DFT results

Pt4GeSi (No. 12) by DFT (PBEsol) → conventional cell volume 190.2 Å³, number of atoms in the cell 12, volume per atom 15.85 Å³
trigonal Se (No. 154) by r2SCAN+D3(BJ) → conventional cell volume (3 atoms) 79.83 Å³
MnRh4Zn3 (No. 47) by DFT (r2SCAN) → conventional cell volume 107.2 Å³, number of atoms in the cell 8
La3GeN (No. 127) by r2SCAN+rVV10 → conventional cell volume (10 atoms) 251.1 Å³
La3CoAl3Si2 (No. 189) by r2SCAN+rVV10 → conventional cell volume (9 atoms) 192.9 Å³
NaEuPO4 (No. 1) by DFT (r2SCAN) → conventional cell volume (14 atoms) 179.2 Å³, volume per atom 12.80 Å³
Ti3VFe5Al (No. 166) by DFT (r2SCAN) → conventional cell volume (hexagonal axes, 60 atoms) 729.6 Å³
corundum-type Ti2O3 (No. 167) by SevenNet-l3i5 (machine-learned potential) → conventional cell volume (hexagonal axes) 316.5 Å³, number of atoms in the cell 30
Cs4SiGeS6 (No. 8) by PET-MAD-S 1.6+D3(BJ) (machine-learned potential) → conventional cell volume 795.4 Å³, number of formula units Z 2
Fe3Al4 (No. 12) by DFT (r2SCAN) → conventional cell volume (Z = 6) 565.7 Å³
Li2Sc(HPO4)(PO4) (No. 4) by DFT (r2SCAN) → conventional cell volume 296.0 Å³, number of atoms in the cell 28
pyrite-type MgTe2 by hybrid DFT (HSE06) → conventional cell volume (Z = 4) 351.4 Å³, volume per atom 29.28 Å³